DFT results

Task: estimate the DD-RSH-CAM result for an interstitial hydrogen atom in pyrochlore Lu<sub>2</sub>Sn<sub>2</sub>O<sub>7</sub>.
Answer: trap level E<sub>t</sub> − E<sub>v</sub> (+/-) 4.55 eV and trap depth E<sub>c</sub> − E<sub>t</sub> (+/-) 1.09 eV

Q: What does HSE give for fluorine at the sulfur position in HgCd<sub>2</sub>S<sub>3</sub> [Cc] (site 4a at 0.37 0.42 0.12)?
A: The trap level E<sub>t</sub> − E<sub>v</sub> (+/0) is 1.51 eV and the donor ionization energy (+/0) is 0.01 eV.

Task: estimate the r2SCAN with HSE06 band edges result for lanthanum at the hafnium position in ferroelectric orthorhombic HfO<sub>2</sub>.
Answer: acceptor ionization energy (0/-) 0.82 eV and trap depth E<sub>c</sub> − E<sub>t</sub> (0/-) 5.27 eV

Q: What does HSE give for C on O's site in amorphous Zr2Al2O7 (mean over sites) (remark: this method failed its lab check; a learned potential made the glass)?
A: The trap level E<sub>t</sub> − E<sub>v</sub> (-/2-) is 3.46 eV, the trap depth E<sub>c</sub> − E<sub>t</sub> (-/2-) is 1.81 eV, the trap level E<sub>t</sub> − E<sub>v</sub> (2+/0) is 3.00 eV, the trap depth E<sub>c</sub> − E<sub>t</sub> (2+/0) is 2.27 eV, the trap level E<sub>t</sub> − E<sub>v</sub> (+/-) is 3.35 eV and the trap depth E<sub>c</sub> − E<sub>t</sub> (+/-) is 1.93 eV.

Q: What does r2SCAN with HSE06 band edges give for a vacant strontium site in Ba<sub>6</sub>SrZr(BO<sub>3</sub>)<sub>6</sub> [R-3] (remark: further charges may be stable)?
A: The trap level E<sub>t</sub> − E<sub>v</sub> (-/2-) is 1.76 eV and the trap depth E<sub>c</sub> − E<sub>t</sub> (-/2-) is 4.11 eV.

Q: What does r2SCAN with HSE06 band edges give for calcium at the potassium position in KPO<sub>3</sub> [P2<sub>1</sub>/c] (site 4e at 0.23 0.08 0.88)?
A: The trap level E<sub>t</sub> − E<sub>v</sub> (+/-) is 5.32 eV and the trap depth E<sub>c</sub> − E<sub>t</sub> (+/-) is 1.72 eV.

Task: estimate the r2SCAN+rVV10 with HSE06 band edges result for indium at the cadmium position in HgCd<sub>2</sub>Se<sub>2</sub>S [Cmc2<sub>1</sub>].
Answer: trap level E<sub>t</sub> − E<sub>v</sub> (+/0) 1.19 eV and donor ionization energy (+/0) 0.01 eV

Task: estimate the r2SCAN with HSE06 band edges result for an interstitial hydrogen atom in tetragonal double perovskite Sr<sub>2</sub>GaSbO<sub>6</sub>.
Answer: trap level E<sub>t</sub> − E<sub>v</sub> (+/0) 3.22 eV and donor ionization energy (+/0) 0.01 eV

Q: What does HSE give for Cl on O's site in Lu2O2(O2) [C2/m] (site 4i at 0.4 0 0.55)?
A: The trap level E<sub>t</sub> − E<sub>v</sub> (+/0) is 2.45 eV, the donor ionization energy (+/0) is 3.48 eV, the acceptor ionization energy (0/-) is 2.92 eV and the trap depth E<sub>c</sub> − E<sub>t</sub> (0/-) is 3.01 eV.

Task: estimate the r2SCAN+rVV10 with HSE06 band edges result for indium at the cadmium position in Cd<sub>2</sub>Ge<sub>2</sub>As<sub>3</sub>P [C2].
Answer: trap level E<sub>t</sub> − E<sub>v</sub> (+/0) 0.81 eV and donor ionization energy (+/0) 0.00 eV

Task: estimate the DD-RSH-CAM result for zirconium at the yttrium position in BaY<sub>2</sub>Te<sub>4</sub> [Pnma] (site 4c at 0.08 0.25 0.9) (remark: further charges may be stable).
Answer: trap level E<sub>t</sub> − E<sub>v</sub> (+/0) 1.23 eV and donor ionization energy (+/0) 0.36 eV

Q: What does HSE give for an interstitial nitrogen atom in B-Ta<sub>2</sub>O<sub>5</sub> [C2/c]?
A: The acceptor ionization energy (0/-) is 2.97 eV, the trap depth E<sub>c</sub> − E<sub>t</sub> (0/-) is 1.73 eV, the trap level E<sub>t</sub> − E<sub>v</sub> (-/3-) is 3.74 eV and the trap depth E<sub>c</sub> − E<sub>t</sub> (-/3-) is 0.96 eV.